Calculated properties

Compound, Space group, Functional, Result
NaSi2BO6, I41/a, r²SCAN, unit cell volume (160 atoms) 1877 Å³
copper(I) perrhenate, No. 63, HSE, unit cell volume (Z = 4) 438.5 Å³
Mg3Sc, No. 221, GGA-PBEsol, unit cell volume 89.93 Å³; number of atoms in the cell 4
Tl4Si5O12, No. 15, r²SCAN, unit cell volume 1418 Å³; number of atoms in the cell 84
LaScAl2O6, No. 44, LDA, unit cell volume (Z = 2) 199.2 Å³; volume per atom 9.962 Å³
BiSb3Se2Te4, No. 8, r²SCAN+D3(BJ), unit cell volume (20 atoms) 627.8 Å³
bismuth zinc oxyborate, No. 32, RPBE, unit cell volume (Z = 4) 628.3 Å³; volume per atom 13.09 Å³
CaHg2O2, Cmc21, r²SCAN, unit cell volume 375.8 Å³; number of atoms in the cell 20
MgGa2Te4, R-3m, vdW-DF3-opt2, "unit cell volume (hexagonal axes, Z = 3) 651.4 Å³"
Cu6MgO8, No. 225, r²SCAN, unit cell volume (Z = 4) 729.0 Å³
FeSnF6, No. 148, GGA-PBE, "unit cell volume (hexagonal axes, Z = 3) 367.4 Å³"
tungsten sulfoselenide, No. 8, GFN1-xTB (tight binding), unit cell volume (12 atoms) 212.9 Å³; volume per atom 17.74 Å³
YCd2Sn, P4/mmm, r²SCAN, unit cell volume (4 atoms) 95.04 Å³
TaPd6Sb, No. 123, GGA-PBEsol, unit cell volume 123.7 Å³; number of formula units Z 1; volume per atom 15.47 Å³
Cs3TlF4, No. 160, PET-MAD-S 1.6 (machine-learned potential), unit cell volume (hexagonal axes) 632.2 Å³; number of formula units Z 3
ZrRuF8, No. 10, r²SCAN+rVV10, unit cell volume (Z = 8) 1043 Å³; volume per atom 13.04 Å³
sodium chloride, -, PET-OMat-S (machine-learned potential), unit cell volume (Z = 4) 184.7 Å³
BaBiO2I, No. 63, MACE-MPA-0 (machine-learned potential), unit cell volume 524.8 Å³; number of atoms in the cell 20
MgCd5Y8Ag2, No. 139, GGA-PBEsol, unit cell volume 789.0 Å³; number of formula units Z 2
Hf6RuAl2, No. 189, r²SCAN, unit cell volume 178.8 Å³; number of atoms in the cell 9
PdIn, No. 221, GGA-PBEsol, unit cell volume (Z = 1) 34.22 Å³; volume per atom 17.11 Å³
TiRuNiAl, No. 216, PET-OMat-S (machine-learned potential), unit cell volume 215.4 Å³; number of formula units Z 4
Au2AgSn, Fm-3m, GGA-PBEsol, unit cell volume 298.4 Å³; number of atoms in the cell 16
Pt2AgNiSi4, No. 6, MACE-MPA-0 (machine-learned potential), unit cell volume 118.6 Å³; number of atoms in the cell 8
BaTiP2, R-3m, GGA-PBEsol, "unit cell volume (hexagonal axes, 12 atoms) 260.6 Å³"
MgCdZnTe3, No. 156, PET-OMAD-S (machine-learned potential), unit cell volume 190.9 Å³; number of formula units Z 1; volume per atom 31.82 Å³
ordered LiMg0.75Zn0.25As, No. 215, PET-MAD-S 1.6 (machine-learned potential), unit cell volume (12 atoms) 226.7 Å³
NaWO2(AsO4), No. 33, r²SCAN, unit cell volume (Z = 4) 447.1 Å³
Sc2ZnAl3, No. 166, r²SCAN, "unit cell volume (hexagonal axes, Z = 3) 316.1 Å³"
CoCuAl2, No. 160, MACE-MPA-0 (machine-learned potential), unit cell volume (hexagonal axes) 159.8 Å³; number of atoms in the cell 12
Ta2AgF12, No. 2, HSE06+D3(BJ), unit cell volume 225.5 Å³; number of formula units Z 1
KBe2InF8, No. 12, r²SCAN, unit cell volume 344.4 Å³; number of atoms in the cell 24; volume per atom 14.35 Å³